Computed values

When intermetallic BaCd (space group Pm-3m) is calculated with r²SCAN, the volume of the unit cell (2 atoms) is 76.24 Å³.